* TlCd3O4 (Pmn21): r2SCAN meta-GGA theoretical band-gap energy (incl. SOC) 0.00 eV
* Mg2NiLi (Fm-3m): r2SCAN meta-GGA DOS within ~0.2 eV of E$_{F}$ 0.460 states/eV per atom, Fermi-surface average of v$_{F}$ 6.812 10⁵ m/s, G$_{H}$ 33.26 GPa, Young's modulus E in the Hill approximation 83.60 GPa, elastic constant C$_{11}$ 85.40 GPa, elastic constant C$_{12}$ 43.25 GPa
* ordered Mg$_{0.8}$Zn$_{0.2}$S$_{0.6}$Se$_{0.4}$ (Cm, no. 8): DFT (PBEsol) enthalpy of formation -1.2 eV per atom
* LaO$_{6}$PtSb (P312, no. 149), conduction electrons: r2SCAN + spin-orbit coupling absolute Seebeck coefficient S(T = 300 K) at doping level N = 1e+18 cm⁻³ -664 uV/K, absolute Seebeck coefficient S(T = 300 K) at doping level N = 1e+19 cm⁻³ -467 uV/K, absolute Seebeck coefficient S(T = 300 K) at doping level N = 1e+20 cm⁻³ -280 uV/K, absolute Seebeck coefficient S(T = 300 K) at doping level N = 1e+21 cm⁻³ -136 uV/K
* ordered GaP$_{0.4}$As$_{0.4}$Sb$_{0.2}$ (R3m, no. 160), +0.5% isotropic strain within the (10$\bar{1}$0) plane: r2SCAN meta-GGA (remark: without LO-TO splitting) highest optical phonon frequency at Γ 364 cm⁻¹
* MgRh3 (I4/mmm): r2SCAN meta-GGA EFG V$_{zz}$ (Mg) 0.09 ×10²¹ V/m², magnesium electric field gradient (EFG) asymmetry parameter 0.00, Mg NQCC (absolute value) 0.416 MHz, Mg NQR frequency ν$_{NQR}$ (highest line) 0.125 MHz
* KZnInCl6 (C2): mBEEF theoretical band gap E$_{g}$ 4.5 eV
* Sc11Ru4 (Fm-3m): r2SCAN meta-GGA first moment of the normalized scandium partial phonon density of states 185 cm⁻¹, first moment of the normalized ruthenium partial phonon density of states 119 cm⁻¹